Calculated properties

GaN2SiTi4 (space group P-6m2); r2SCAN meta-GGA; N_3d(EF) of Ti in states/(eV·Ti atom): 0.80; N_4s(EF) of Ga in states/(eV·Ga atom): 0.006; N_4p(EF) of Ga in states/(eV·Ga atom): 0.14; N_3p(EF) of Si in states/(eV·Si atom): 0.19; N_2p(EF) of N in states/(eV·N atom): 0.049
IrGa (space group C2/m); r2SCAN meta-GGA; N_5d(EF) of Ir in states/(eV·Ir atom): 0.30; N_4s(EF) of Ga in states/(eV·Ga atom): 0.020; N_4p(EF) of Ga in states/(eV·Ga atom): 0.091
ScPt5B (space group P4/mmm); r2SCAN meta-GGA; N_3d(EF) of Sc in states/(eV·Sc atom): 0.15; N_5d(EF) of Pt in states/(eV·Pt atom): 0.51; N_2p(EF) of B in states/(eV·B atom): 0.12
Hg3S2Se (space group Cmc21); r²SCAN+rVV10; N_5d(EF) of Hg in states/(eV·Hg atom): 0.001; N_4p(EF) of Se in states/(eV·Se atom): 0.007; N_3p(EF) of S in states/(eV·S atom): 0.006
Sc-Ni-Au compound Sc3Ni8Au (space group R3m); r2SCAN meta-GGA; N_3d(EF) of Sc in states/(eV·Sc atom): 0.31; N_3d(EF) of Ni in states/(eV·Ni atom): 0.72; N_5d(EF) of Au in states/(eV·Au atom): 0.057
yttrium gold carbide (Y3AuC2) (space group P63/mmc); r2SCAN meta-GGA; N_4d(EF) of Y in states/(eV·Y atom): 0.048; N_5d(EF) of Au in states/(eV·Au atom): 0.004; N_2p(EF) of C in states/(eV·C atom): 0.12
Ba-Pd-Ag compound Ba4Pd2Ag (space group Cm); r2SCAN meta-GGA; N_5d(EF) of Ba in states/(eV·Ba atom): 0.56; N_4d(EF) of Pd in states/(eV·Pd atom): 0.061; N_4d(EF) of Ag in states/(eV·Ag atom): 0.014
Mg-Al compound Mg3Al (space group P63/mmc); r2SCAN meta-GGA; N_3p(EF) of Al in states/(eV·Al atom): 0.67
Ba3BiGe2 (space group Pmc21); r2SCAN meta-GGA; N_5d(EF) of Ba in states/(eV·Ba atom): 0.40; N_4s(EF) of Ge in states/(eV·Ge atom): 0.003; N_4p(EF) of Ge in states/(eV·Ge atom): 0.49; N_6s(EF) of Bi in states/(eV·Bi atom): 0.010; N_6p(EF) of Bi in states/(eV·Bi atom): 0.42
ZrNi2Pd (space group P4/mmm); r2SCAN meta-GGA; N_4d(EF) of Zr in states/(eV·Zr atom): 0.34; N_3d(EF) of Ni in states/(eV·Ni atom): 0.28; N_4d(EF) of Pd in states/(eV·Pd atom): 0.042
scandium zirconium nitride (ScZrN) (space group P-6m2); r2SCAN meta-GGA; N_3d(EF) of Sc in states/(eV·Sc atom): 0.33; N_4d(EF) of Zr in states/(eV·Zr atom): 0.48; N_2p(EF) of N in states/(eV·N atom): 0.027
Ti-Nb-Zn compound TiNbZn2 (space group P4/mmm); r2SCAN meta-GGA; N_3d(EF) of Ti in states/(eV·Ti atom): 1.21; N_4d(EF) of Nb in states/(eV·Nb atom): 0.78; N_3d(EF) of Zn in states/(eV·Zn atom): 0.017
La-Pt-Ga compound LaPt3Ga2 (space group P6/mmm); r2SCAN meta-GGA; N_5d(EF) of La in states/(eV·La atom): 0.44; N_4f(EF) of La in states/(eV·La atom): 0.069; N_5d(EF) of Pt in states/(eV·Pt atom): 0.18; N_4s(EF) of Ga in states/(eV·Ga atom): 0.032; N_4p(EF) of Ga in states/(eV·Ga atom): 0.21
Mn3FeCo4 (space group P4/mmm); r2SCAN meta-GGA; N_3d(EF) of Mn in states/(eV·Mn atom): 0.66; N_3d(EF) of Fe in states/(eV·Fe atom): 0.099; N_3d(EF) of Co in states/(eV·Co atom): 0.58
Nb-Pd-Pt compound Nb2PdPt9 (space group P4/mmm); r2SCAN meta-GGA; N_4d(EF) of Nb in states/(eV·Nb atom): 0.40; N_4d(EF) of Pd in states/(eV·Pd atom): 0.77; N_5d(EF) of Pt in states/(eV·Pt atom): 0.52
niobium iridium selenide (Nb3Ir2Se10) (space group P-1); r²SCAN+rVV10; N_5d(EF) of Ir in states/(eV·Ir atom): 0.35; N_4d(EF) of Nb in states/(eV·Nb atom): 0.44; N_4p(EF) of Se in states/(eV·Se atom): 0.23
lithium silver zinc fluoride (Li2AgZnF8) (space group Cmmm); r2SCAN meta-GGA; N_4d(EF) of Ag in states/(eV·Ag atom): 0.58; N_3d(EF) of Zn in states/(eV·Zn atom): 0.60; N_2p(EF) of F in states/(eV·F atom): 0.26
BaMgZn2Ge2 (space group P-3m1); r2SCAN meta-GGA; N_5d(EF) of Ba in states/(eV·Ba atom): 0.21; N_3d(EF) of Zn in states/(eV·Zn atom): 0.009; N_4s(EF) of Ge in states/(eV·Ge atom): 0.020; N_4p(EF) of Ge in states/(eV·Ge atom): 0.21
LaPt2Cu (space group R-3m); r2SCAN meta-GGA; N_5d(EF) of La in states/(eV·La atom): 0.49; N_4f(EF) of La in states/(eV·La atom): 0.046; N_5d(EF) of Pt in states/(eV·Pt atom): 0.20; N_3d(EF) of Cu in states/(eV·Cu atom): 0.20
calcium nickel iridium nitride (Ca2NiIrN2) (space group P42/mnm); r2SCAN meta-GGA; N_3d(EF) of Ca in states/(eV·Ca atom): 0.19; N_3d(EF) of Ni in states/(eV·Ni atom): 0.32; N_5d(EF) of Ir in states/(eV·Ir atom): 0.82; N_2p(EF) of N in states/(eV·N atom): 0.29
LaMgSb2 (space group P4/nmm); r²SCAN+rVV10; N_5d(EF) of La in states/(eV·La atom): 0.66; N_4f(EF) of La in states/(eV·La atom): 0.090; N_5s(EF) of Sb in states/(eV·Sb atom): 0.021; N_5p(EF) of Sb in states/(eV·Sb atom): 0.17
Bi2La4N2Se (space group C2/m); r²SCAN+rVV10; N_5d(EF) of La in states/(eV·La atom): 0.18; N_4f(EF) of La in states/(eV·La atom): 0.030; N_6s(EF) of Bi in states/(eV·Bi atom): 0.014; N_6p(EF) of Bi in states/(eV·Bi atom): 0.48; N_2p(EF) of N in states/(eV·N atom): 0.034; N_4p(EF) of Se in states/(eV·Se atom): 0.010
Ba-Mg-Pd compound BaMg3Pd2 (space group Cmcm); r2SCAN meta-GGA; N_5d(EF) of Ba in states/(eV·Ba atom): 1.39; N_4d(EF) of Pd in states/(eV·Pd atom): 0.13
yttrium tantalum carbide (YTa3C4) (space group Cmmm); r2SCAN meta-GGA; N_4d(EF) of Y in states/(eV·Y atom): 0.19; N_5d(EF) of Ta in states/(eV·Ta atom): 0.43; N_2p(EF) of C in states/(eV·C atom): 0.15
Sc-Mg-Pt-Au compound Sc3Mg3Pt2Au (space group P-62m); r2SCAN meta-GGA; N_3d(EF) of Sc in states/(eV·Sc atom): 1.47; N_5d(EF) of Pt in states/(eV·Pt atom): 0.17; N_5d(EF) of Au in states/(eV·Au atom): 0.062
Ca4Ir8As7 (space group P21/m); r2SCAN meta-GGA; N_3d(EF) of Ca in states/(eV·Ca atom): 0.30; N_5d(EF) of Ir in states/(eV·Ir atom): 0.48; N_4s(EF) of As in states/(eV·As atom): 0.038; N_4p(EF) of As in states/(eV·As atom): 0.28
Cu5ZnAl2 (space group I41/amd); r2SCAN meta-GGA; N_3d(EF) of Cu in states/(eV·Cu atom): 0.071; N_3d(EF) of Zn in states/(eV·Zn atom): 0.009; N_3p(EF) of Al in states/(eV·Al atom): 0.34
neodymium cobalt germanide (Nd2Co3Ge5) (space group Ibam); r2SCAN meta-GGA; N_5d(EF) of Nd in states/(eV·Nd atom): 0.51; N_3d(EF) of Co in states/(eV·Co atom): 0.82; N_4s(EF) of Ge in states/(eV·Ge atom): 0.027; N_4p(EF) of Ge in states/(eV·Ge atom): 0.25
La2PdAg3 (space group Pmm2); r2SCAN meta-GGA; N_5d(EF) of La in states/(eV·La atom): 1.34; N_4f(EF) of La in states/(eV·La atom): 0.14; N_4d(EF) of Pd in states/(eV·Pd atom): 0.14; N_4d(EF) of Ag in states/(eV·Ag atom): 0.044
Ti-Fe compound TiFe3 (space group Fm-3m); r2SCAN meta-GGA; N_3d(EF) of Ti in states/(eV·Ti atom): 0.48; N_3d(EF) of Fe in states/(eV·Fe atom): 0.57
calcium manganese nickel germanide (Ca2MnNi3Ge4) (space group P-4m2); r2SCAN meta-GGA; N_3d(EF) of Ca in states/(eV·Ca atom): 0.30; N_3d(EF) of Mn in states/(eV·Mn atom): 0.59; N_3d(EF) of Ni in states/(eV·Ni atom): 0.52; N_4s(EF) of Ge in states/(eV·Ge atom): 0.029; N_4p(EF) of Ge in states/(eV·Ge atom): 0.40
Ti-Mo-Ga compound Ti5MoGa2 (space group P-4m2); r2SCAN meta-GGA; N_3d(EF) of Ti in states/(eV·Ti atom): 1.07; N_4d(EF) of Mo in states/(eV·Mo atom): 1.01; N_4s(EF) of Ga in states/(eV·Ga atom): 0.023; N_4p(EF) of Ga in states/(eV·Ga atom): 0.27